{"formula": "In2GaSb3", "sg": "P3m1, no. 156", "xc": "HSE", "computed occupied-unoccupied gap [eV]": 0.061}
{"formula": "SrRhO6I", "sg": "P312, no. 149", "case": "neutral F_i, 27-atom cell", "xc": "DD-RSH-CAM", "computed occupied-unoccupied gap [eV]": 2.273, "total magnetization of the cell [μ_B]": 1, "maximum spin magnetic moment on a single atom [μ_B]": 0.530}
{"formula": "silicon monotelluride", "sg": "Cmc21, no. 36", "xc": "rVV10", "computed occupied-unoccupied gap [eV]": 0.195}